First-principles data

Crystal & Symmetry & Theory & Remark & Ions' part of the Pockels coefficient (r41) [pm/V] & Ions' part of the Pockels coefficient (r63) [pm/V] & Ions' part of the Pockels coefficient (r51) [pm/V] & Ions' part of the Pockels coefficient (r13) [pm/V] \\
\hline
tetragonal MgInAlS4 & I-4 & DFT-r2SCAN & signs depend on the cell's orientation & -0.71 & -0.10 & -0.28 & 0.02 \\